Computed values

| compound | space group | method | calculated band gap [eV] |
|---|---|---|---|
| orthorhombic Li2S | Pnma | PBEsol | 3.75 |
| monoclinic Ca4AsSe2I | P2/m | r2SCAN+rVV10 | 0.86 |
| triclinic CuAgHgSiSeTe3 | P1 | HSEsol | 0.60 |
| Tl2NbBr4F2 | I4/mmm | HSE06 | 2.36 |
| orthorhombic Mg2CdTeSe2 | Cmc2_1 | DD-RSH-CAM with spin-orbit coupling | 3.32 |
| hexagonal SrRh3Zn2 | P6/mmm | HISS | 0.00 |
| orthorhombic TlAgCu2Br4 | I222 | HSE06 | 3.32 |
| triclinic NaEuP2S6 | P-1 | HSE06 | 0.38 |